DFT results

r²SCAN+rVV10 run on NbAs(103) covered by RhTe(10-11) finished: work of interfacial separation = 1.45 J/m², minimum atom–atom distance between film and substrate = 2.33 angstrom, contact potential V_c = -0.19 eV
r²SCAN+rVV10 run on film of Cd(0001) on LaAlO3(10−14) (rhombohedral perovskite structure) (remark: this method failed a lab check: a work of adhesion's change between two substrates) finished: work of separation (WoS) = 0.62 J/m², W_adh (upper limit 2 × metal surface energy) = 0.62 J/m², contact angle (CA) = 69 °
r²SCAN+rVV10 run on Ni2Si(001) covered by Na(110) finished: work of interfacial separation = 1.63 J/m², minimum atom–atom distance between film and substrate = 2.72 angstrom, contact potential V_c = -1.79 eV
r²SCAN+rVV10 run on F-43m ZnS(100) on Pnma Ba3GeO(010) finished: work of interfacial separation = 1.32 J/m², minimum atom–atom distance between film and substrate = 1.88 angstrom
r²SCAN+rVV10 run on CdAs2(110) covered by SrNb2O6(101) finished: work of interfacial separation = 0.467 J/m², minimum atom–atom distance between film and substrate = 2.23 angstrom, dipole-induced potential shift at the interface = 0.159 eV
r²SCAN+rVV10 run on ZrRh3(110) covered by Ga(001) finished: work of interfacial separation = 4.38 J/m², minimum atom–atom distance between film and substrate = 2.41 angstrom, contact potential V_c = -0.19 eV
r²SCAN+rVV10 run on Pt(111) covered by CoSn(0001), lattice match 2 finished: work of interfacial separation = 3.84 J/m², minimum atom–atom distance between film and substrate = 2.49 angstrom, contact potential V_c = -1.19 eV
r²SCAN+rVV10 run on P213 PtAl(111) on P63/mmc NbSe2(0001) finished: work of interfacial separation = 1.49 J/m², minimum atom–atom distance between film and substrate = 2.57 angstrom, contact potential V_c = -1.03 eV
r²SCAN+rVV10 run on Ga2Se3(010) covered by SiC(110) (F-43m) finished: work of interfacial separation = 1.26 J/m², minimum atom–atom distance between film and substrate = 1.98 angstrom, dipole-induced potential shift at the interface = 0.77 eV
r²SCAN+rVV10 run on Pnma TaVO5(101) on P42/mnm SnO2(101), fit 2 finished: work of interfacial separation = 1.42 J/m², minimum atom–atom distance between film and substrate = 1.77 angstrom, dipole-induced potential shift at the interface = 0.208 eV
r²SCAN+rVV10 run on HfSi2(010) covered by Ti6Ge5(010) finished: work of interfacial separation = 3.24 J/m², minimum atom–atom distance between film and substrate = 2.50 angstrom, contact potential V_c = -1.50 eV
r²SCAN+rVV10 run on Li3N(10-10) covered by t-HfO2(100) finished: work of interfacial separation = 1.81 J/m², minimum atom–atom distance between film and substrate = 1.72 angstrom, dipole-induced potential shift at the interface = 1.42 eV
r²SCAN+rVV10 run on Zn2SnO4(101) [spinel (111)] covered by Pt6Si5(001) (remark: this method failed a lab check: work of separation) finished: work of interfacial separation = 1.97 J/m²
r²SCAN+rVV10 run on Fm-3m Ag(111) on R-3 CaPtF6(01-12) (remark: this method failed a lab check: work of separation) finished: work of interfacial separation = 1.37 J/m²
r²SCAN+rVV10 run on I4mm BaSrTi2O6(100) [perovskite (110)] on Pnnm PtO2(100) finished: work of interfacial separation = 2.50 J/m², minimum atom–atom distance between film and substrate = 1.98 angstrom
r²SCAN+rVV10 run on Sr2SnS4(100) covered by Dy2O3(110) finished: work of interfacial separation = 0.93 J/m², minimum atom–atom distance between film and substrate = 2.31 angstrom, dipole-induced potential shift at the interface = 0.06 eV
r²SCAN+rVV10 run on MgRh2O4(111) covered by Al4C3(0001) finished: work of interfacial separation = 2.93 J/m², minimum atom–atom distance between film and substrate = 1.83 angstrom, dipole-induced potential shift at the interface = 1.41 eV
r²SCAN+rVV10 run on SrCN2(11-20) covered by ZnWO4(010) finished: work of interfacial separation = 0.960 J/m², minimum atom–atom distance between film and substrate = 1.92 angstrom, dipole-induced potential shift at the interface = 1.20 eV
r²SCAN+rVV10 run on P-3m1 MgI2(0001) on I222 Ag2BaSnS4(010), fit 2 finished: work of interfacial separation = 0.186 J/m², minimum atom–atom distance between film and substrate = 3.74 angstrom, dipole-induced potential shift at the interface = -0.200 eV
r²SCAN+rVV10 run on t-HfO2(101) covered by Mn5Ge3(0001) (remark: this method failed a lab check: work of separation) finished: work of interfacial separation = 1.20 J/m²
r²SCAN+rVV10 run on Cu2WS4(001) covered by TaB2(0001) (remark: this method failed a lab check: work of separation) finished: work of interfacial separation = 2.30 J/m²
r²SCAN+rVV10 run on film of TiAl(101) on HfO2(−111) (baddeleyite structure) (remark: this method failed a lab check: a work of adhesion's change between two substrates) finished: work of separation (WoS) = 1.54 J/m², W_adh (upper limit 2 × metal surface energy) = 1.54 J/m², contact angle (CA) = 104 °
r²SCAN+rVV10 run on F-43m InSb(111)A on R-3c Al2O3(0001) finished: work of interfacial separation = 0.90 J/m², minimum atom–atom distance between film and substrate = 2.39 angstrom
r²SCAN+rVV10 run on CuBr(110) covered by TaSi2(10-10) (remark: this method failed a lab check: work of separation) finished: work of interfacial separation = 1.86 J/m²